Computed values

1. Fe4Co5 (I4/mmm, no. 139): HSE06 total spin moment 21.88 μB/formula unit
2. Cs2VBr4I2 (I4/mmm, no. 139): r²SCAN (remark: doubtful: the cells may be in different spin or electronic states, so their differences needn't come from the stated change) total spin moment 1.01 μB/formula unit
3. LaBe2H7 (P21, no. 4): PBEsol total spin moment 0.00 μB/formula unit
4. RuBe3 (P63/mmc, no. 194): r²SCAN total spin moment 0.00 μB/formula unit
5. K2NiMnCl6 (P4/m): r2SCAN+U total spin moment 0.00 μB/formula unit
6. Na2Rh12Si7 (P-6, no. 174): r²SCAN total spin moment 0.00 μB/formula unit
7. CaFeVO4 (Pnma, no. 62): r2SCAN+U total spin moment 3.00 μB/formula unit
8. Mo4BeC2 (Cmcm): r²SCAN total spin moment 0.00 μB/formula unit
9. KTiVO5 (P21/c, no. 14): r2SCAN+rVV10 total spin moment 0.00 μB/formula unit
10. GdCr2B6 (Immm, no. 71): r²SCAN total spin moment 5.98 μB/formula unit
11. Ti3Se3SBr4 (Pm, no. 6): r2SCAN+rVV10 total spin moment 0.00 μB/formula unit
12. Sr5Nb2O10 (P1, no. 1): r2SCAN+rVV10 total spin moment 0.00 μB/formula unit
13. Ti11Mo5N15 (P4mm, no. 99): PBEsol total spin moment 0.00 μB/formula unit
14. Ti6Al2C (Fm-3m, no. 225): PBEsol total spin moment 1.85 μB/formula unit
15. KZnAuS2 (Cmme): r2SCAN+rVV10 total spin moment 0.00 μB/formula unit
16. NaCl-type mercury(II) telluride: r2SCAN+rVV10 total spin moment 0.00 μB/formula unit
17. V4Mn3Ga (Pmmm, no. 47): r²SCAN total spin moment 1.05 μB/formula unit
18. Fe3Co3Pd2 (Fmmm, no. 69): N12 (remark: another spin order may be lower) total spin moment 13.41 μB/formula unit
19. dipotassium dicarbonate (Pmc21, no. 26): r²SCAN total spin moment 0.00 μB/formula unit
20. ZrNi12B6 (R-3m, no. 166): PBE total spin moment 0.00 μB/formula unit
21. 3R-LaCuO2: r2SCAN+rVV10 total spin moment 0.00 μB/formula unit
22. RhRu(PO4)2 (C2/m, no. 12): r²SCAN (remark: the magnetic order is undecided) total spin moment 1.00 μB/formula unit
23. Cs2AgNbSe4 (Fddd, no. 70): HSEsol total spin moment 0.00 μB/formula unit
24. NaMnBr4 (Fdd2): r2SCAN+U total spin moment 4.00 μB/formula unit
25. LiAlTiO4 (P4322, no. 95): r2SCAN+U+rVV10 total spin moment 0.00 μB/formula unit
26. FeBSi (C2/m, no. 12): AM05 total spin moment 0.49 μB/formula unit
27. ScHfSb (P4/nmm): r2SCAN+rVV10 total spin moment 0.00 μB/formula unit
28. Sr6Ca2Mn3Fe5O24 (P2, no. 3): r2SCAN+U total spin moment 23.00 μB/formula unit
29. lithium orthomolybdate (C2/c, no. 15): r²SCAN total spin moment 0.00 μB/formula unit
30. Co6Ga2Se7S2 (P31m, no. 157): r²SCAN total spin moment 0.00 μB/formula unit
31. Ag3PdGaO4 (P-3m1): r²SCAN total spin moment 0.00 μB/formula unit
32. Mg6GeSe8 (Fm-3m, no. 225): r2SCAN+rVV10 total spin moment 0.00 μB/formula unit